| formula | symmetry | method | result |
|---|---|---|---|
| CaTiO3 | R3m | DFT (PBEsol) | cell volume V (hexagonal axes) 172.2 Å³; number of formula units Z 3 |
| Sc2Ti2O5Se2 | I4/mmm | r2SCAN meta-GGA | unit-cell volume (22 atoms) 340.1 Å³ |
| GaBiV2O8 | P-1 | r2SCAN meta-GGA | cell volume 280.7 Å³; number of formula units Z 2 |
| Ni3Pt4Al | P4/mmm | r2SCAN meta-GGA | unit cell volume (Z = 1) 106.6 Å³ |
| MgPtAu6 | I4/mmm | MS0 | cell volume V 262.2 Å³; number of atoms in the cell 16; volume per atom 16.39 Å³ |
| Y3V8MnGe10 | Cm | DFT (PBE) | volume of the conventional unit cell (44 atoms) 706.6 Å³ |
| Zn3CdS4 | P-43m | DFT (PBEsol) | cell volume (8 atoms) 163.7 Å³ |
| KAsTeO6 | P-31c | r2SCAN meta-GGA | unit cell volume 263.5 Å³; number of atoms in the cell 18 |
| Ca5ScIn6 | Immm | r2SCAN meta-GGA | unit cell volume 651.6 Å³; number of atoms in the cell 24; volume per atom 27.15 Å³ |
| cubic AlN | F-43m | WC | unit cell volume (8 atoms) 84.50 Å³ |
| Sr2TiPtO6 | P4/mbm | MACE-MPA-0 (machine-learned potential) | volume of the unit cell (Z = 2) 250.3 Å³; volume per atom 12.51 Å³ |
| CaMg2PdPt | Cmcm | PET-OMat-S (machine-learned potential) | cell volume (Z = 4) 423.0 Å³; volume per atom 21.15 Å³ |
| AuCuSn2 | P-3m1 | MACE-MPA-0 (machine-learned potential) | unit cell volume (Z = 1) 86.10 Å³ |
| PbIn2Se2Te2 | I-4m2 | DFT (PBEsol) | unit-cell volume 416.3 Å³; number of atoms in the cell 14; volume per atom 29.74 Å³ |
| YNi2In | R-3m | DFT (PBEsol) | volume of the conventional unit cell (hexagonal axes, 12 atoms) 208.0 Å³ |
| RbSbBrF3 | P-1 | r2SCAN meta-GGA | volume of the conventional unit cell 270.4 Å³; number of formula units Z 2 |
| Ba8P4SO | C2/m | r2SCAN meta-GGA | unit cell volume 978.8 Å³; number of formula units Z 2; volume per atom 34.96 Å³ |
| Se | C2/m | r²SCAN+D3(BJ) | unit-cell volume 463.6 Å³; number of atoms in the cell 16 |
| Cs2Rb3AgSb2 | R-3m | r²SCAN+rVV10 | unit cell volume (hexagonal axes) 2004 Å³; number of atoms in the cell 48 |
| BiCuOI2 | P4/nmm | HSE06+D3 | cell volume (10 atoms) 237.7 Å³ |
| Cs12Ag5CuSnTa5Te20Se4 | F222 | r²SCAN+rVV10 | volume of the conventional unit cell 7496 Å³; number of formula units Z 4 |
| Al5AgSe8 | F-43m | r2SCAN meta-GGA | volume of the conventional unit cell (56 atoms) 1226 Å³ |
| Hf3V2N5 | Immm | DFT (PBEsol) | conventional cell volume (Z = 2) 205.4 Å³ |
| GeSSe | Pc | DFT-LDA | conventional cell volume (Z = 4) 284.1 Å³; volume per atom 23.67 Å³ |